DFT results

At the harmonic phonons (r2SCAN+U, with PBEsol+U's Born charges) level, cubic NaLuCu6O8 [No. 200] shows a lowest q = 0 optical phonon wavenumber at the r2SCAN+U level (negative for an unstable mode) of 132 cm-1, a r2SCAN+U maximum zone-center phonon frequency without the nonanalytic correction of 588 cm-1, a wavenumber of the softest cell-doubling mode from r²SCAN+U (negative when imaginary) of 47 cm-1, a r2SCAN+U most negative phonon frequency (0 if no imaginary modes) of 0 cm-1, a maximum phonon frequency ω_max calculated with r²SCAN+U of 606 cm-1 and an average vibrational frequency from r2SCAN with a Hubbard U correction of 321 cm-1.